Simulation summary

* monoclinic OsIn36Te17Se18 (Cm, no. 8): r2SCAN+rVV10 formation energy from the elements -0.45 eV per atom
* trigonal Ag-Pd-Sn compound Ag2PdSn (P3m1, no. 156): PET-OMat-S (machine-learned potential) B_0 77 GPa
* rhombohedral In2Ta2NbSe6 (indium tantalum niobium selenide) (R32, no. 155): r²SCAN N(E_F) 0.30 per eV per atom
* orthorhombic Pb4GaTaO8 (lead gallium tantalum oxide) (Cmmm, no. 65): PBEsol formation energy from the elements -1.70 eV per atom
* triclinic C7H8N2O8 (P-1, no. 2): r2SCAN+rVV10 shifted to the HSE06 gap long-wavelength index of refraction 1.71, electronic dielectric constant 2.94, optical constant n at 589 nm 1.75, long-wavelength Δn 0.349, birefringence (λ = 589 nm) 0.391, Abbe number V_d 26
* triclinic C6H8N2O2S (P-1, no. 2): r2SCAN+rVV10 2p-projected electron count per N site in the occupied bands 3.3, nitrogen 2p band centre (filled states only, valence band top at zero) -6.02 eV, 3p-projected electron count per S site in the occupied bands 4.0, sulfur 3p band centre (filled states only, valence band top at zero) -3.17 eV
* monoclinic BiVO4(010)/TeO3(01-12) heterojunction: r2SCAN+rVV10 with HSE06 band edges hole barrier from the film into the substrate 1.27 eV, electron barrier from the substrate into the film 1.27 eV
* monoclinic Sn5S6 (tin sulfide) (C2/m, no. 12): r2SCAN+rVV10 transport spin polarization (negative if minority spins dominate) 0.00 %, root mean square Fermi velocity 5.00 10⁵ m/s, minimum plasma energy ħω_p over all directions 2.47 eV, ρ × λ 30.7 10⁻¹⁶ Ω m², resistivity–mean free path product along the most favorable axis 24.2 10⁻¹⁶ Ω m², resistivity times electron mean free path along the axis where the product is largest 45.0 10⁻¹⁶ Ω m²
* tetragonal Na4VSe4 (sodium vanadium selenide) (P42/nmc, no. 137): r2SCAN + spin-orbit coupling spin magnetization μ₀M 0.05 T
* cubic ordered Cd0.125Zn0.875Se (F-43m, no. 216), lithium atom occupying a zinc lattice site, 4b position, fractional coordinates 0.5, 0.5, 0.5, optimal growth conditions for forming the defect: r2SCAN with HSE06 band edges ΔH_f (E_F = E_VBM + E_g/2) -0.06 eV
* CrRu4Ga2Al (I4/mmm), double counting: fixed, kelvin: 600: PBEsol+DMFT at 600 K with a fixed double counting, paramagnetic charge gap of the paramagnetic DMFT solution 0.0 eV, DMFT mass enhancement 1/Z 1.80, Sommerfeld parameter γ per f.u. in dynamical mean-field theory (DMFT) 42.0 mJ/(mol K²), DMFT persistent local moment 1.60 Bohr magnetons, instantaneous local moment (DFT+DMFT) 2.42 Bohr magnetons
* monoclinic V-Al compound V3Al (P21/m, no. 11): r²SCAN maximum sphere-projected spin moment 1.03 Bohr magnetons
* hexagonal ThNbSi3 (thorium niobium silicide) (P63/mmc, no. 194): r²SCAN r2SCAN-calculated λ × mean-squared phonon energy 212 meV², ω_log 21.6 meV
* tetragonal Sr2RhN2 (strontium rhodium nitride) (I4/mmm, no. 139): r²SCAN unscreened free-electron (Drude) plasma energy 1.89 eV, smallest principal Drude plasma energy ħω_p 1.74 eV, lowest plasmon frequency 4.41 eV, width of the transparent window on the high-energy side of the plasmon 0.00 eV, solar absorptance of an opaque sample 69 %, daylight transmittance of a 10 nm film 40 %
* monoclinic Ca3Ga2N4 (calcium gallium nitride) (C2/c, no. 15), gallium-on-nitrogen antisite defect, Wyckoff position 8f (0.12, 0.33, 0.02): r2SCAN with HSE06 band edges (remark: further charges may be stable) (0/-) CTL above the VBM 1.77 eV, (0/-) CTL below the CBM 1.41 eV, (-/2-) CTL above the VBM 2.62 eV, (-/2-) CTL below the CBM 0.56 eV
* monoclinic CsCrSnSe4 (cesium chromium tin selenide) (Pm, no. 6): r2SCAN+rVV10 magnetic moment 0.00 μ_B/atom
* rhombohedral MgAl2Se4 (magnesium aluminum selenide) (R-3m, no. 166), holes: r2SCAN + spin-orbit coupling peak thermoelectric power factor per relaxation time at 300 K for a thermopower magnitude of 100 μV/K or more 3.2 ×10¹⁰ W/(m K² s)
* TiSi on BeTe(110): r²SCAN interface energy 0.951 J m-2
* tetragonal Zn3MoN4 (zinc molybdenum nitride) (I-42m, no. 121): HSE06 minimum optical phonon frequency ω_min at the Γ point (imaginary modes negative) 150.4 cm⁻¹
* NaTmS2(10-14)/InP(110) stack: r2SCAN+rVV10 ideal work of separation (W_sep) 0.647 J m-2, shortest interatomic distance across the interface 2.69 Å, interface dipole barrier -1.04 eV
* tetragonal K2Ac2Hf3O10 (potassium actinium hafnium oxide) (I4/mmm, no. 139): r²SCAN electron effective mass for density of states calculations 1.0 mₑ, effective density of states for electrons at T = 300 K 2.5e+19 cm^-3, CB1–CB2 separation 0.39 eV, effective mass of holes 6.1 mₑ, hole DOS effective mass 9.7 mₑ, VB effective density of states at 300 K 7.6e+20 cm^-3
* TiNb2Mo (Fm-3m): r2SCAN+rVV10 mean atomic volume 16.9 A^3/atom
* crystalline Ti on amorphous ZrO2: r2SCAN with HSE06 band edges (remark: a learned potential made the glass; doubtful) E_F − E_v at the interface 4.228 eV
* Tl4InSbCl12 (P4/mmm): r2SCAN+rVV10 shifted to the HSE06 gap ordinary refractive index at 589 nm 2.08, RI at 589 nm (along c) 2.12